- HfTi4N5 (Immm): GFN1-xTB (tight binding) volume of the conventional unit cell 186.9 Å³, number of formula units Z 2, volume per atom 9.345 Å³
- PdFeOTe (P4/nmm): DFT-r2SCAN (remark: doubtful: it relaxed to a cell whose proportions differ from the given one's by over 8%) unit cell volume 137.0 Å³, number of formula units Z 2